DFT results

We ran HSEsol on orthorhombic AgFeSnSe₄ (#74) (+1% isotropic strain within the (001) plane) and found that its largest local spin magnetic moment μ_spin is 1.371 Bohr magnetons.

When the (100) surface of Sr2GdO4 (Pbam) (9.2 Å film) is calculated with DFT-r2SCAN, the largest local spin magnetic moment μ_spin is 6.800 Bohr magnetons.

When trigonal VTi₄S₆Se₄ (#156) is calculated with DFT-HSE06, the largest local spin magnetic moment μ_spin is 1.368 Bohr magnetons.

When orthorhombic FeSiO₃ (#51) is calculated with r2SCAN+rVV10, the largest local spin magnetic moment μ_spin is 3.654 Bohr magnetons.

As measured, Ni2GeO4 (spinel, Fd-3m) at ambient pressure has an ordered moment of 2.2 μB (for Ni, neutron diffraction). When spinel Ni₂GeO₄ (at 2.5 gigapascals) is calculated with AM05, the largest local spin magnetic moment μ_spin is 1.537 Bohr magnetons.

When trigonal VSn₂PtS₈ (#164) (AFM stacking of FM (0001) layers) is calculated with DFT-HSE06, the largest local spin magnetic moment μ_spin is 1.432 Bohr magnetons.

We ran M05-2X on MnInGaTe4 (I-4) (on the lattice of MgInGaTe4) and found that its largest local spin magnetic moment μ_spin is 4.532 Bohr magnetons.

When monoclinic MgCoF₅ (#15) is calculated with DFT-r2SCAN (remark: not the ground state), the largest local spin magnetic moment μ_spin is 3.186 Bohr magnetons.

We ran DFT-HSE06 on HfNbV2N4 (P4/mmm) and found that its largest local spin magnetic moment μ_spin is 1.939 Bohr magnetons.

When GdCuF6 (R-3m) is calculated with DFT-r2SCAN, the largest local spin magnetic moment μ_spin is 6.761 Bohr magnetons.

When orthorhombic LiMnPO (#51) is calculated with BEEF-vdW, the largest local spin magnetic moment μ_spin is 2.704 Bohr magnetons.

When Ge substituting for P in a sheet of CaPS3 (1 in 6) is calculated with DFT-PBEsol (remark: doubtful: the cell's symmetry or starting geometry may have kept it from a lower structure), the largest local spin magnetic moment μ_spin is 0.095 Bohr magnetons.